DFT results

crystal & symmetry & case & functional & frequency below which phonons contribute 50% of κ$_L$ [cm^-1] & frequency below which phonons contribute 90% of κ$_L$ [cm^-1] \\
\hline
rhombohedral AuAlS$_2$ & R$\bar{3}$m & at 300 K & DFT (r2SCAN) & 75 & 203 \\